Calculated properties

Crystal	Symmetry	System	Functional	Result
BeZn3S4	P-43m	+1.6% uniaxial strain along [001]	DFT (LDA)	mean atomic volume 17.4 Å3/atom
Al2B3N3P2	R3m	-	DFT-HSE06	computed band gap Eg 0.00 eV
RbNbOBr2Cl2	C2	-	r2SCAN+rVV10	formation energy per atom -1.91 eV per atom
TbFe4Al8	I4/mmm	-	DFT-r2SCAN	reflectance at 450 nm 47 %; reflectance at 550 nm 47 %; reflectance at 633 nm 52 %; reflectance at 650 nm 53 %